[r2SCAN] Ba2Y0.5Tm0.5RuO6 (Fm-3m), statistically disordered mixed crystal: mean Y–O NN distance = 2.22 Å, mean Tm–O NN distance = 2.19 Å
[r²SCAN+U] LaV0.75Rh0.25O3 (P2_1/c), statistically disordered mixed crystal: mean V–O NN distance = 2.01 Å, mean Rh–O NN distance = 2.05 Å
[r2SCAN] (Ag0.625Cu0.375)2CdGeS4 (Pmn2_1), statistically disordered mixed crystal: mean Ag–S NN distance = 2.53 Å, mean Cu–S NN distance = 2.32 Å
[r2SCAN] Sc0.25Mg0.75Pd3 (Pm-3m), statistically disordered mixed crystal: mean Sc–Pd NN distance = 2.79 Å, mean Mg–Pd NN distance = 2.79 Å
[r2SCAN] Ga0.867Mo0.133As (F-43m), statistically disordered mixed crystal: mean Ga–As NN distance = 2.46 Å, mean Mo–As NN distance = 2.50 Å
[r2SCAN] Sc0.25Zr0.75Al3 (Pm-3m), statistically disordered mixed crystal: mean Sc–Al NN distance = 2.88 Å, mean Zr–Al NN distance = 2.89 Å
[r²SCAN+rVV10] Pd(S0.75Se0.25)2 (Pbca), statistically disordered mixed crystal: mean Pd–S NN distance = 2.34 Å, mean Pd–Se NN distance = 2.43 Å, mean separation between nearest-neighbor sulfur atoms = 2.10 Å, mean S–Se NN distance = 2.24 Å, mean separation between nearest-neighbor selenium atoms = 2.36 Å
[r2SCAN] Sr0.5Ba0.5NbO3 (Pm-3m), statistically disordered mixed crystal: mean Sr–O NN distance = 2.86 Å, mean Ba–O NN distance = 2.90 Å
[r2SCAN] Sr0.9Ca0.1WO4 (I4_1/a), statistically disordered mixed crystal: mean Sr–O NN distance = 2.59 Å, mean Ca–O NN distance = 2.51 Å
[r2SCAN] Ba(Ru0.75Cr0.25)2As2 (I4/mmm), statistically disordered mixed crystal: mean Ru–As NN distance = 2.43 Å, mean Cr–As NN distance = 2.50 Å
[r2SCAN] CuGa0.233Rh0.767O2 (R-3m), statistically disordered mixed crystal: mean Ga–O NN distance = 2.00 Å, mean Rh–O NN distance = 2.05 Å
[r²SCAN+rVV10] Hf0.111Zr0.889Se2 (P-3m1), random alloy: mean Hf–Se NN distance = 2.67 Å, mean Zr–Se NN distance = 2.69 Å
[r2SCAN] TaNbGaC (P63/mmc), random alloy: mean Ta–C NN distance = 2.17 Å, mean Nb–C NN distance = 2.19 Å
[r²SCAN+rVV10] Ge0.625Pb0.375Se (Pnma), random alloy: mean Ge–Se NN distance = 2.57 Å, mean Pb–Se NN distance = 2.87 Å